Computed values

Within r2SCAN+D3(BJ), TeSeO4 (Pmc2_1) is found to have a Γ-point frequency of the computational cell's topmost phonon branch of 886.6 cm-1.
Within MACE-MPA-0+D3(BJ) (machine-learned potential), SbPSSe2 (Cm) is found to have a Γ-point frequency of the computational cell's topmost phonon branch of 333.4 cm-1.
copper indium sulfide (CuInS2) (C2/m) was studied in MACE-MPA-0+D3(BJ) (machine-learned potential), where its Γ-point frequency of the computational cell's topmost phonon branch equals 440.0 cm-1.